Computed values

We ran r²SCAN on AgC5O3NH4S (C2) (remark: signs depend on the cell's orientation) and found that its d16 (SHG) is 1.06 pm/V, its d14 (SHG) is -0.86 pm/V, its d22 (SHG) is -0.54 pm/V and its d23 (SHG) is 0.46 pm/V.
When ScGe2TaO8 (I-4m2) is calculated with r²SCAN (remark: signs depend on the cell's orientation), the d31 (SHG) is 1.62 pm/V.
We ran r²SCAN on InB5O10H2 (C2) (remark: signs depend on the cell's orientation) and found that its d22 (SHG) is 0.53 pm/V, its d23 (SHG) is -0.36 pm/V, its d14 (SHG) is 0.27 pm/V and its d16 (SHG) is 0.07 pm/V.
When Zr3Ca5F22 (P21212) is calculated with r²SCAN (remark: signs depend on the cell's orientation), the d14 (SHG) is 0.01 pm/V.
We ran r²SCAN on germanous oxide (Pmn21) (remark: signs depend on the cell's orientation) and found that its d33 (SHG) is 25.2 pm/V, its d32 (SHG) is 20.6 pm/V and its d31 (SHG) is -5.83 pm/V.
We ran r²SCAN on Cu3TaSe3S (R3m) (remark: signs depend on the cell's orientation) and found that its d33 (SHG) is -9.19 pm/V, its d22 (SHG) is 8.93 pm/V and its d31 (SHG) is 3.19 pm/V.
When Y4O4S3 (Amm2) is calculated with r²SCAN (remark: signs depend on the cell's orientation), the d31 (SHG) is -6.33 pm/V, the d33 (SHG) is -1.95 pm/V and the d32 (SHG) is -0.44 pm/V.
We ran r²SCAN on strontium oxide chloride (P63mc) (remark: signs depend on the cell's orientation) and found that its d33 (SHG) is 0.18 pm/V and its d31 (SHG) is -0.05 pm/V.
We ran r²SCAN on ordered Mg0.25Zn0.75Te (I-42m) (remark: signs depend on the cell's orientation) and found that its d14 (SHG) is -37.8 pm/V.
We ran r²SCAN on ordered Mg0.2Zn0.8S (P3m1) (remark: signs depend on the cell's orientation) and found that its d33 (SHG) is -6.66 pm/V, its d31 (SHG) is 3.22 pm/V and its d22 (SHG) is -1.66 pm/V.
We ran r²SCAN on kesterite Ag2ZnGeS4 (I-4) (remark: signs depend on the cell's orientation) and found that its d14 (SHG) is 20.5 pm/V and its d31 (SHG) is 0.71 pm/V.
When magnesium hexafluoroantimonate (C2) is calculated with r²SCAN (remark: signs depend on the cell's orientation), the d22 (SHG) is 0.02 pm/V, the d16 (SHG) is -0.01 pm/V, the d23 (SHG) is 0.01 pm/V and the d14 (SHG) is 0.00 pm/V.
When NbNaS6 (Cc) is calculated with r²SCAN (remark: signs depend on the cell's orientation), the d11 (SHG) is 11.0 pm/V, the d32 (SHG) is -5.42 pm/V, the d33 (SHG) is -3.91 pm/V, the d13 (SHG) is 3.59 pm/V, the d12 (SHG) is -3.00 pm/V and the d31 (SHG) is -0.53 pm/V.
We ran r²SCAN on AlSiAsS (P3m1) (remark: signs depend on the cell's orientation) and found that its d33 (SHG) is -15.9 pm/V, its d22 (SHG) is 14.3 pm/V and its d31 (SHG) is 8.53 pm/V.
When LaInAs2O8 (I-4) is calculated with r²SCAN (remark: signs depend on the cell's orientation), the d31 (SHG) is -0.35 pm/V and the d14 (SHG) is -0.19 pm/V.
We ran r²SCAN on GaTaP2O12S (Cc) (remark: signs depend on the cell's orientation) and found that its d33 (SHG) is -2.00 pm/V, its d31 (SHG) is 1.26 pm/V, its d12 (SHG) is -1.25 pm/V, its d11 (SHG) is 1.07 pm/V, its d32 (SHG) is 0.86 pm/V and its d13 (SHG) is -0.74 pm/V.